Ca3Rh4Al12 (space group P63/mmc) / r²SCAN / E_f: -0.77 eV atom⁻¹
orthorhombic WMoIr2Co4 (space group Amm2, orthorhombic), +1% biaxial strain in the (001) plane, other dimensions held / r²SCAN / electronic density of states near the Fermi level (within about 0.2 eV): 0.506 states/eV per atom / spin polarization around the Fermi energy: 12.24 % / largest on-site spin moment: 1.226 μ_B
C14H10CdN6O6 (space group C2/c) / HSE06 / theoretical band-gap energy: 3.26 eV
monoclinic Ni2Pd3 (space group C2/c, monoclinic) / PBEsol+DMFT at 600 K with a fixed double counting, paramagnetic / DMFT bandgap Eg in the PM phase: 0.0 eV / maximum DMFT instantaneous local moment √⟨m_z²⟩: 1.06 μ_B / largest screened local moment along one axis from paramagnetic DMFT: 0.70 μ_B
Y0.7P0.3O1.8 on top of SiGe / r²SCAN with hybrid band edges (remark: a learned potential made the glass; this method failed its lab check) / Ec(Y0.7P0.3O1.8) - Ec(SiGe): 2.742 eV / Ev(SiGe) - Ev(Y0.7P0.3O1.8): 3.435 eV
orthorhombic Th5SnO12 (space group Pca2_1, orthorhombic) / HSE06 / magnetic moment per atom: 0.00 Bohr magnetons per atom
trigonal In2Ga6Se7S (space group P3m1, trigonal), +0.5% biaxial strain in the (0001) plane / PET-MAD-S 1.6+D3(BJ) (machine-learned potential) / wavenumber of the lowest-lying optical phonon at the Brillouin zone centre (negative if imaginary): 12.57 cm^-1
monoclinic BaSn3S4 (space group Pm, monoclinic) / r²SCAN and r²SCAN+rVV10 / highest linear electro-optical (Pockels) coefficient: 11.6 pm/V / largest product of the cubed refractive index and the Pockels coefficient: 300 pm/V / maximum n³r/ε with ε along the applied field: 11.2 pm/V
cubic BAs(110) on rhombohedral AlF3(01-12) / r²SCAN+rVV10 / W_sep: 0.69 J/m2 / minimum distance across the interface d_min: 1.52 angstrom / interfacial dipole shift: -0.66 eV
In5PAs4 (space group I4/mmm) / r²SCAN / electronic density of states near the Fermi level (within about 0.2 eV): 0.499 states/eV per atom
trigonal Sr3Ta2MoO9 (space group P-3m1, trigonal) / r²SCAN+U / main component Vzz of the EFG tensor at Ta: 1.16 ×10²¹ V/m² / Ta-site field-gradient asymmetry parameter: 0.00 / absolute value of the nuclear quadrupole coupling constant of tantalum: 88.8 MHz / highest ν_NQR(Ta): 19.0 MHz / main component Vzz of the EFG tensor at Mo: -0.48 ×10²¹ V/m² / Mo-site field-gradient asymmetry parameter: 0.00
orthorhombic TbScGeSiH2 (space group Amm2, orthorhombic) / r²SCAN / V/N: 14.2 Å³/atom
MoRh2Zn (space group P4/mmm) / r²SCAN / intraband plasma frequency Ωp: 6.5 eV / square root of the mean-square Fermi velocity: 0.63 ×10⁶ m/s / total density of states at EF (spin up + spin down): 0.57 per eV per atom / electron–phonon coupling constant λ: 0.50 / electron–phonon transport coupling constant λtr: 0.53 / median phonon energy weighted by α_tr²F(ω)/ω: 17 meV
rhombohedral sodium metaborate (NaBO2) (space group R-3c, rhombohedral) / a photodiode's simulation (drift-diffusion, with HSE06's gap and AMSET on r²SCAN's bands) / efficiency-bandwidth product: 0.00 GHz / quantum efficiency under 248 nm illumination: 0.00 %
tetragonal LuFe2Si2 (space group I4/mmm, tetragonal) / r²SCAN / main component Vzz of the EFG tensor at Lu: -2.23 ×10²¹ V/m² / Lu-site field-gradient asymmetry parameter: 0.00 / absolute value of the nuclear quadrupole coupling constant of lutetium: 188 MHz / highest ν_NQR(Lu): 40.3 MHz / main component Vzz of the EFG tensor at Fe: -0.44 ×10²¹ V/m² / Fe-site field-gradient asymmetry parameter: 0.00
InSbS3 (space group Pnma) / Boltzmann equation in r²SCAN+rVV10 / off-diagonal fraction κOD/κL at 300 K (BTE, r2SCAN): 16.00 % / mean relative phonon linewidth at 300 K (BTE, r2SCAN): 4.30 % / r2SCAN BTE lattice thermal conductivity at 300 K, averaged over x, y and z: 1.44 W/(m·K)
FeOsTe4 (space group P2/m) / r²SCAN / mean atoms-in-molecules (AIM) charge on Fe: 0.28 e / mean atoms-in-molecules (AIM) charge on Os: -0.18 e / mean atoms-in-molecules (AIM) charge on Te: -0.03 e
CuPt-ordered GaAlAs2 (space group R3m, rhombohedral), interstitial H atom / HSE06 / (-1/+1) transition level above the valence band: 0.87 eV / (-1/+1) transition level below the conduction band: 0.84 eV
rhombohedral Te2As2S (space group R-3m, rhombohedral) / LDA (remark: without LO-TO splitting) / top zone-centre optical mode: 236 cm^-1
C3H12CuN2O9S (space group P-1) / r²SCAN+rVV10 / E_above_hull: 94 meV atom⁻¹ / cohesive energy (E_coh): 4.22 eV atom⁻¹ / mass density: 2.08 g/cm³
C26H32N4O8Zn (space group P-1), holes / HSE06 + SOC (remark: The holes are so heavy that they may hop rather than move in bands, which the calculation assumes) / Seebeck coefficient (1e+18 cm⁻³ doping, 900 K): 700 μV/K / Seebeck coefficient (1e+19 cm⁻³ doping, 900 K): 501 μV/K / Seebeck coefficient (1e+20 cm⁻³ doping, 900 K): 301 μV/K / Seebeck coefficient (1e+21 cm⁻³ doping, 900 K): 76 μV/K
trigonal Hf3P2S3 (space group P3m1, trigonal) / r²SCAN+rVV10 / mass density: 7.05 g/cm³ / formation energy with respect to competing phases: 44 meV atom⁻¹ / cohesive energy (E_coh): 6.09 eV atom⁻¹ / DOS at the Fermi level: 0.14 per eV per atom
cubic Na10Be4Si4O17 (space group P-43m, cubic) / r²SCAN / εs: 7.6
hexagonal silicon nitride imide (Si2N3H) (space group P6_3/m, hexagonal) / HSE06 / theoretical band-gap energy: 3.67 eV